Calculated properties

Pt2Au3 (space group R-3m), -2% biaxial strain in the (0001) plane; MACE-MPA-0 (machine-learned potential); lowest optical phonon at the zone centre (negative if imaginary): 23.72 cm⁻¹
K₂MnCl₄Br₂ (space group No. 139), +2.4% biaxial strain parallel to (001); hybrid DFT (HSE06); lowest optical phonon at the zone centre (negative if imaginary): -29.51 cm⁻¹
PbMg5Se6 (space group C2/m); DFT (PBEsol); lowest optical phonon at the zone centre (negative if imaginary): 67.17 cm⁻¹; mean electronic relative permittivity: 8.254; long-wavelength refractive index (mean over directions): 2.873
Mg2GeSiSb4 (space group I-4); r2SCAN+D3(BJ)-ATM; lowest optical phonon at the zone centre (negative if imaginary): 50.51 cm⁻¹
RbMgAgTe₂ (space group No. 119); PET-OMat-S (machine-learned potential); lowest optical phonon at the zone centre (negative if imaginary): 41.81 cm⁻¹
Cd₄SnSe₂Te₃ (space group No. 160), same cell size and shape as Pb₄SnSe₂Te₃; DFT (PBEsol); lowest optical phonon at the zone centre (negative if imaginary): -30.41 cm⁻¹
RbK3Se2 (space group P-4m2); PET-OMAD-S (machine-learned potential); lowest optical phonon at the zone centre (negative if imaginary): 58.31 cm⁻¹
ordered MnS₀.₂₅Se₀.₂₅Te₀.₅ (space group No. 160); PET-OMat-S (machine-learned potential); lowest optical phonon at the zone centre (negative if imaginary): 22.62 cm⁻¹
Fe6Co4NiPd (space group C2/m); DFT (r2SCAN) (remark: doubtful: it relaxed to a cell whose proportions differ from the given one's by over 8%); lowest optical phonon at the zone centre (negative if imaginary): -108.3 cm⁻¹
RbBiSTe (space group No. 160); DFT (PBEsol); lowest optical phonon at the zone centre (negative if imaginary): 54.61 cm⁻¹; mean electronic relative permittivity: 9.841; mean lattice thermal conductivity at 300 K: 1.512 W/(m K); lattice thermal conductivity across the c axis at 300 K: 1.715 W/(m K); lattice thermal conductivity along the c axis at 300 K: 1.104 W/(m K); mean lattice thermal conductivity at 300 K with a single isotope of each element: 1.517 W/(m K)
C₁₀H₄Br₂N₄S₄ (space group No. 14), under an applied pressure of 4 GPa; rVV10; lowest optical phonon at the zone centre (negative if imaginary): 37.72 cm⁻¹
Zr₂Ni₂Sn (space group No. 65), (010) biaxial strain, ε_∥ = +1.5%, ε_⊥ = 0; DFT (PBEsol); lowest optical phonon at the zone centre (negative if imaginary): 85.37 cm⁻¹
HgZnCdSe₃ (space group No. 9), +1% strain applied along the [010] axis; hybrid DFT (HSE06); lowest optical phonon at the zone centre (negative if imaginary): 30.37 cm⁻¹
AgHSe (space group Aem2), +2% biaxial strain in the (100) plane; rVV10; lowest optical phonon at the zone centre (negative if imaginary): 47.54 cm⁻¹
Zn₃TiRh₄ (space group No. 123); PET-OMAD-S (machine-learned potential); lowest optical phonon at the zone centre (negative if imaginary): 98.93 cm⁻¹
ordered In₀.₅Al₀.₅P₀.₅Sb₀.₅ (space group No. 25), same cell size and shape as InGaPSb; PET-OMAD-S (machine-learned potential); lowest optical phonon at the zone centre (negative if imaginary): 30.71 cm⁻¹
SnGeSi (space group No. 164); MACE-MPA-0 (machine-learned potential); lowest optical phonon at the zone centre (negative if imaginary): 43.72 cm⁻¹
FrLiHgS2 (space group I-4m2), +2.25% shear strain between [110] and [001]; r2SCAN+D3(BJ); lowest optical phonon at the zone centre (negative if imaginary): 41.68 cm⁻¹; mean electronic relative permittivity: 5.206; long-wavelength refractive index (mean over directions): 2.282
CoPt3 (space group C2/m), +1.2% biaxial strain in the (001) plane; DFT (PBEsol); lowest optical phonon at the zone centre (negative if imaginary): 85.15 cm⁻¹
ZrTiNbN3 (space group P312); DFT (PBEsol); lowest optical phonon at the zone centre (negative if imaginary): 163.6 cm⁻¹; resistivity from phonons at 300 K (in the basal plane): 31.68 μΩ cm; resistivity from phonons at 300 K (along c): 41.47 μΩ cm; electron-phonon coupling constant λ: 0.540; electrons' mean free path at 300 K: 3.514 nm
LuMoO4Cl (space group P-1); hybrid DFT (HSE06); lowest optical phonon at the zone centre (negative if imaginary): 65.03 cm⁻¹
YRu₂GeAs (space group No. 107); DFT (r2SCAN); lowest optical phonon at the zone centre (negative if imaginary): 120.1 cm⁻¹
LiHfPdGa (space group No. 216), same cell size and shape as LiTiPdGa; DFT (PBEsol); lowest optical phonon at the zone centre (negative if imaginary): 189.3 cm⁻¹
AgAuSn (space group R-3m); PET-MAD-S 1.6 (machine-learned potential); lowest optical phonon at the zone centre (negative if imaginary): 28.74 cm⁻¹
KNa₂VO₄ (space group No. 121), under an applied pressure of 2.5 GPa; DFT (r2SCAN); lowest optical phonon at the zone centre (negative if imaginary): 146.4 cm⁻¹; mean electronic relative permittivity: 2.777; long-wavelength refractive index (mean over directions): 1.667; birefringence (extraordinary less ordinary index): 0.007
Fe₃Cu (space group No. 139); DFT (r2SCAN); lowest optical phonon at the zone centre (negative if imaginary): 194.3 cm⁻¹
CrB-type YGe; DFT (LDA); lowest optical phonon at the zone centre (negative if imaginary): 109.6 cm⁻¹
NiAs-type AlAs (space group No. 194), +1.2% biaxial strain parallel to (0001); optB88-vdW; lowest optical phonon at the zone centre (negative if imaginary): 114.5 cm⁻¹
Ga₄CO₄ (space group No. 82), +0.5% strain applied along the [110] axis; DFT (PBEsol); lowest optical phonon at the zone centre (negative if imaginary): 151.0 cm⁻¹; mean electronic relative permittivity: 4.474; long-wavelength refractive index (mean over directions): 2.115
Ag₂ZrCl₆ (space group No. 148), (0001) biaxial strain, ε_∥ = +2%, ε_⊥ = 0; rVV10; lowest optical phonon at the zone centre (negative if imaginary): 25.64 cm⁻¹
SbNO (space group Cc), +0.5% biaxial strain in the (001) plane; hybrid DFT (HSE06); lowest optical phonon at the zone centre (negative if imaginary): 123.8 cm⁻¹
BaScSiF (space group No. 129); hybrid DFT (HSE06); lowest optical phonon at the zone centre (negative if imaginary): 61.39 cm⁻¹